NaSbSr2Te in P4/nmm, #129 was studied in HSE06, where its computed band gap equals 1.3 eV.

Within HSE06, Cs2S4SnTh in P2/m, #10 is found to have a computed band gap of 1.9 eV.

Within r2SCAN+rVV10 shifted to the HSE06 gap, C26H39Cl2N2O4Y in C2, #5 is found to have a refractive index at 589 nm (at 32° from a) of 1.61, a refractive index at 589 nm (at 27° from c) of 1.74 and a refractive index at 589 nm (along b) of 1.77.

Within HSE06, neutral Va(Sb) in FrMnSb in P4/nmm, #129 (24-site supercell) (remark: doubtful) is found to have a net spin moment of the cell of 0.000 μB and a largest spin moment on one atom of 4.505 μB.

sulphuric acid in C2/c, #15 was studied in r2SCAN+rVV10, where its elastic constant (C46) equals -1.6 GPa.

PtTlF6 in C2/m was studied in r2SCAN+rVV10, where its lowest optical phonon at the zone centre (negative if imaginary) equals -74.04 cm⁻¹.

Within r²SCAN, AgIn in Amm2, #38 is found to have a lattice constant a of 3.110 Å, a lattice constant b of 12.55 Å, a lattice constant c of 6.780 Å, a density of 8.382 g/cm³ and a mean distance to the nearest neighbour of 2.782 Å.

Within r²SCAN, CoSn3Ti5 in P63/mcm, #193 is found to have a states at the Fermi level of 0.79 per eV per atom.

B4Ta3 in Immm, #71 was studied in r²SCAN, where its superconducting gap equals 0.046 meV, its London penetration depth equals 38 nm, its coherence length equals 2600 nm, its Sommerfeld coefficient with phonon enhancement equals 5.4 mJ/(K² mol of formula units), its states of both spins at Fermi level equals 0.24 per eV per atom and its plasma energy equals 6.1 eV.

EuAu2GaAl in P4/nmm was studied in r²SCAN, where its states at Fermi level with spin-orbit coupling equals 0.89 per eV per atom.

ordered Zr0.75Ti0.25Zn2 in R3m, #160 was studied in r²SCAN, where its resistivity times mean free path along worst axis equals 18.4 ×10⁻¹⁶ Ω m² and its spin polarisation of current equals 1 %.

Within r²SCAN, AlCo2SbTa2 in I-42d, #122 (for T = 600 K) is found to have a frequency below which heat is carried (50%) of 69 cm-1 and a frequency below which heat is carried (90%) of 140 cm-1.

Ag2AlSc2 in Cmmm, #65 was studied in r²SCAN, where its unscreened plasma energy of free electrons equals 3.89 eV, its least unscreened plasma energy over polarisations equals 3.03 eV, its lowest plasmon equals 11.53 eV, its plasmonic quality −ε1/ε2 at 633 nm equals 0.42, its sunlight absorbed by an opaque piece equals 37 % and its daylight through a 10 nm film equals 32 %.

Within PBEsol, Nb3Ta2Ti in P4/mmm, #123 (+3% strain applied along the [110] axis) is found to have a volume of 17 Å³/atom.

Cu3Au-type Ni3Pt (+1% (001) biaxial strain) was studied in PBEsol, where its density of states within about 0.2 eV of the Fermi level equals 1.613 states/eV per atom, its mean Fermi velocity equals 2.573 10⁵ m/s, its spin polarisation near the Fermi level equals -63.48 %, its largest spin moment on one atom equals 0.727 μB, its energy relative to the unstrained cell equals 2.119 meV/atom and its mean in-plane stress, positive in tension equals 2.813 GPa.

CoCuSc2 in P4/mmm, #123 was studied in r2SCAN + SOC, where its orbital moments (spins along c, Co) equals 0.050 μB and its orbital moments (spins along a, Co) equals 0.048 μB.

Within PET-OMat-S+D3(BJ) (machine-learned potential), BiCuO2 in P63/mmc, #194 is found to have a lowest optical phonon at the zone centre (negative if imaginary) of 20.12 cm⁻¹.

Within r²SCAN, GeSiO4 in P-421m is found to have a mean electron mass of 0.37 m_e.

Within PBEsol, MgZrF6 in Fm-3m is found to have a lowest optical phonon at the zone centre (negative if imaginary) of 26.80 cm⁻¹, a mean electronic relative permittivity of 2.038, a long-wavelength refractive index (mean over directions) of 1.427 and a birefringence (extraordinary less ordinary index) of 0.000.

Within r²SCAN, In5Sn in C2/m, #12 is found to have an elastic constant (C44) of 4.7 GPa, an elastic constant (C55) of 8.0 GPa, an elastic constant (C66) of 16.8 GPa, an elastic constant (C15) of -3.2 GPa, an elastic constant (C25) of -5.2 GPa and an elastic constant (C35) of 8.1 GPa.

Within r2SCAN + SOC, Cu2S3Si in Imm2, #44 (remark: The undoped crystal's own electrons and holes change the coefficient by 10 μV/K or more up to 10¹⁹ per cm³ at 600 K and up to 10²⁰ at 900 K, and the second set's often at heavier doping and lower temperature too. Those values, of which some even have their sign reversed, hang on the gap, and on giving electrons and holes the same relaxation time. r2SCAN usually makes a gap too narrow. HSE06 gives these bands a gap of 1.14 eV) is found to have a undoped Seebeck coefficient (c, 300 K) of 371 μV/K, a undoped Seebeck coefficient (c, 600 K) of 270 μV/K and a undoped Seebeck coefficient (c, 900 K) of 226 μV/K.

ClIPSbSr4 in P-1, #2 (P-1 configuration) was studied in r²SCAN, where its volume equals 36 Å³/atom.

AlRbSe2 in Fddd, #70 (for T = 300 K) was studied in r2SCAN+rVV10, where its frequency below which heat is carried (50%) equals 106 cm-1 and its frequency below which heat is carried (90%) equals 392 cm-1.

C6H9NO5S in P21, #4 was studied in r2SCAN+rVV10, where its shear modulus equals 8.6 GPa, its Young's modulus equals 22.9 GPa, its Poisson ratio equals 0.33, its density equals 1.74 g/cm³, its hydrostatic bulk modulus equals 19.7 GPa and its universal anisotropy index equals 1.8.